First-principles data

[r2SCAN meta-GGA] Cu2HgSiS4 (space group #31), vanadium dopant on a Si site, substitution level 1/4: total magnetic moment per cell = 1 Bohr magnetons, largest local magnetic moment (spin contribution) = 1.132 Bohr magnetons